According to r²SCAN, YZrCu2Al2 (P-6m2) has a volume of 18 Å^3/atom.
At the r²SCAN level, Sr2IrAuC (P4/mmm) shows a modulus of rigidity of 36.5 GPa, an E of 94.1 GPa, a Poisson's ratio (μ) of 0.29, a density ρ of 8.29 g/cm³, a bulk modulus B of 65.7 GPa and a Ranganathan–Ostoja-Starzewski anisotropy index of 4.7.
According to r²SCAN, Sr2Ag4AuGa3 (P-4m2) has an absorption cross section per unit volume of a small sphere in water from 400 to 700 nm of 32 μm²/μm³ and an absorption cross section per unit volume of a small sphere in water from 700 to 1350 nm of 3.5 μm²/μm³.
According to r²SCAN with HSE06 band edges, a strontium interstitial (Sr_i) in Ba2SrSeO6 (Fm-3m) (in the growth limit that most favours this defect) (remark: further charges may be stable) has a formation energy (charge 0, Fermi level at VBM) of 8.13 eV.
At the r²SCAN+rVV10 shifted to the HSE06 gap level, CsNaPtAs2 (Cmcm) shows a theoretical absorption edge offset above Eg of 0.36 eV, a photon energy at which the direct absorption coefficient reaches 10 μm⁻¹ of 1.75 eV, an α at 589 nm (direct transitions only) of 37 per μm and an ideal solar cell efficiency for a 0.5 μm thick absorber with direct absorption only of 21.9 %.
According to r²SCAN, SrPdAu (Imma) has a Fermi-level density of states of 0.24 per eV per atom.
According to r²SCAN+DMFT at 600 K with a fixed double counting, D019 Mn3Ga (P63/mmc) has a percentage of magnetic-ion-derived states at the poorer edge of the DMFT gap Eg, reported as 0 if Eg is zero or set by a wide band of 0.00 %.
At the r²SCAN level, DyMn4Al8 (I4/mmm) (remark: With all its spins parallel, the crystal lies 23 meV per spin above this order in r2SCAN, which is far less than in the model. So its spins don't follow the model, and none of these values can be relied on) shows a mean-field transition temperature TMF without 4f moments of 1040 K, a paramagnetic Curie temperature θp with 4f moments omitted of -862 K, a magnon band width of 326 meV and a highest magnon speed of 110 km s⁻¹.